{"compound": "Pb15TiO17", "space_group": "Pmm2", "method": "r2SCAN+rVV10", "vib. free energy (50 K) [meV per atom]": 43, "vib. free energy (100 K) [meV per atom]": 38, "vib. free energy (200 K) [meV per atom]": 19, "vib. free energy (600 K) [meV per atom]": -137, "vib. free energy (1000 K) [meV per atom]": -364}
{"compound": "Ti3W", "space_group": "Fm-3m", "method": "DFT (r2SCAN)", "DOS at the Fermi level (SOC included) [per eV per atom]": 1.36, "binding energy per atom relative to free atoms (SOC included) [eV/atom]": 5.32}
{"compound": "Sc3NiRu2Ga3", "space_group": "P-62m", "method": "DFT (r2SCAN)", "plasma energy [eV]": 3.96, "vF,rms [×10⁵ m/s]": 3.71, "electrical resistivity times electron MFP [×10⁻¹⁶ Ω m²]": 13.3, "min. plasma freq. [eV]": 3.18, "highest plasma frequency ωp in any direction [eV]": 5.17, "ρ0λ along the best axis [×10⁻¹⁶ Ω m²]": 8.10}
{"compound": "YO(OH)", "space_group": "P21/m", "system": "electrons", "method": "r2SCAN+SOC", "300 K Seebeck coefficient when doped to 1e+18 carriers per cubic centimeter [μV K⁻¹]": -408, "300 K Seebeck coefficient when doped to 1e+19 carriers per cubic centimeter [μV K⁻¹]": -217, "300 K Seebeck coefficient when doped to 1e+20 carriers per cubic centimeter [μV K⁻¹]": -69, "300 K Seebeck coefficient when doped to 1e+21 carriers per cubic centimeter [μV K⁻¹]": -51}